Computed values

- hexagonal HfB2, under 5 GPa: PBEsol out-of-plane (c-axis) ρλ product 23.32 10⁻¹⁶ Ω m²
- N3 Nd3 O1 Sr1 [P4/mmm, tetragonal]: r2SCAN formation energy per atom -1.92 eV/atom
- PdPtAl2 [Fm-3m]: isotropic Eliashberg theory in PBEsol superconducting Tc within the isotropic approximation to Eliashberg theory 2.3 K
- Li2Ni6B [P4/mmm]: r2SCAN crystallographic density Dx 6.57 g/cm3, formation energy with respect to competing phases 84 meV/atom, cohesive energy 4.17 eV/atom, Fermi-level density of states 0.75 per eV per atom
- Cd3 Mg1 Na1 P3 [R3m, rhombohedral]: r2SCAN calculated energy gap 0.76 eV
- Mg1 Se3 Zn2 [I-4m2, tetragonal]: PBEsol formation energy per atom -0.84 eV/atom
- Cs2S2O8 [C2/m]: HSE06 calculated minimum direct band gap 6.39 eV
- Au1 S2 Tl1 [P4bm, tetragonal]: r2SCAN crystallographic density Dx 7.61 g/cm3, cohesive energy 3.08 eV/atom
- β-BeO, [100], [001] shear strain component = +0.75%: PBEsol polycrystalline shear modulus in the Voigt-Reuss-Hill approximation 128.1 GPa, Young's modulus E in the Hill approximation 318.3 GPa, energy relative to the unstrained structure 0.159 meV/atom, shear stress 0.967 GPa, Hill-averaged Poisson ratio 0.243 [lab value: unstrained BeO (P63mc): Young's modulus 345 GPa (ceramic, 99.5% pure), Poisson's ratio 0.26 (ceramic); unstrained BeO (bromellite, P63mc): shear modulus 161.8 GPa (ultrasonic)]
- Br2 Ca1 I2 Sr1 [C2/m, monoclinic]: HSE06 calculated minimum direct band gap 5.07 eV
- Ge8 S2 Se5 Te1 [Pm, monoclinic], P(Se) defect (site 5 of 5), P doping level: 10%: LDA calculated widest DOS gap near the Fermi level EF 0.354 eV, calculated energy of the lowest unoccupied state relative to the highest occupied state 0.000 eV
- S1 Se1 Zn2 [P-4m2, tetragonal], biaxially strained by +3% in the (001) plane: GW (G0W0@PBE) calculated direct gap Eg,dir 2.472 eV
- Na2CoScO4 [P2/m]: r2SCAN+rVV10 magnetization M 0.00 μ_B/atom
- Ga1 H6 Li1 Sr1 [F-43m, cubic]: r2SCAN crystallographic density Dx 2.83 g/cm3, cohesive energy 2.51 eV/atom
- Ir2 Si2 Sr1 [I4/mmm, tetragonal]: PBE crystallographic density Dx 9.73 g/cm3, formation energy with respect to competing phases -112 meV/atom, cohesive energy 5.94 eV/atom, Fermi-level density of states 0.27 per eV per atom
- BaAgH [Cmcm]: r2SCAN+rVV10 formation energy per atom -0.38 eV/atom
- As1 Ge1 Mn2 Ni2 [P-4m2, tetragonal]: PBE crystallographic density Dx 7.09 g/cm3, formation energy with respect to competing phases 60 meV/atom, cohesive energy 4.19 eV/atom, Fermi-level density of states 0.31 per eV per atom
- Hf1 Rh1 Si1 [Pnma, orthorhombic]: PBE volume 15.9 Å3/atom
- Ba1 Cl1 Sb1 [Pnma, orthorhombic]: PBE magnetization M 0.00 μ_B/atom
- N4 Nb2 Ti1 Zr1 [R3m, rhombohedral], biaxially strained by +2% in the (0001) plane: r2SCAN volume 11.0 Å3/atom
- TiNb2N3 [P-6m2], on the lattice of TiW2N3: PBEsol average nearest-neighbor distance ⟨dNN⟩ 2.151 Å, average of the 6 shortest interatomic distances from the Nb site 2.175 Å
- Bi2 Cs1 Pt2 [P63/mmc, hexagonal]: r2SCAN volume 29.9 Å3/atom
- GaAl3N4 [I-42m], -4.5% biaxial strain in the (100) plane: AM05 (remark: doubtful) me* 0.38 m0
- Lu8 Te1 [P-62m, hexagonal]: r2SCAN+rVV10, from the Fermi surface mean plasma frequency 2.71 eV
- hexagonal close-packed Lu: LDA (remark: without LO-TO splitting) maximum zone-center phonon frequency (no LO-TO splitting) 129 cm⁻¹
- Ag1 O1 Rb3 [Pm-3m, cubic]: r2SCAN volume 34.8 Å3/atom
- TlInBr2 [Fm-3m]: r2SCAN with spin-orbit coupling E_inv (r2SCAN, negative for inverted bands) 1.55 eV
- Ni3In2S2 shandite: r2SCAN volume 16.1 Å3/atom
- B2 YIr [Pm-3m]: PBEsol DOS near EF (about ±0.4 eV) 0.404 states/eV per atom, c11 140.5 GPa, c12 146.9 GPa, c44 60.69 GPa
- (111)-oriented full-Heusler Ru2MnSb surface: r2SCAN+rVV10 surface energy 2.48 J m⁻²
- Al6 As5 P1 [P3m1, trigonal], V(Al)^{0} defect (site 6 of 6), supercell size: 48 atoms: PW91 (remark: doubtful) net spin magnetization integrated over the cell 1.055 Bohr magnetons
- S3 Zr1 [P21/m, monoclinic]: HSEsol volume 20.8 Å3/atom